Calculated properties

Formula  Space group  Method  Remark  Heat of formation [eV/atom]
BaSi4  I4/mmm  RPBE  -  -0.1
CaLa2PtGe2  Pnma  r2SCAN  -  -1.0
antiperovskite Ca3NSb  -  MS2  doubtful: it includes the strain energy of another functional's geometry  -1.1
AcAuN  P21/c  r2SCAN+rVV10  -  -0.9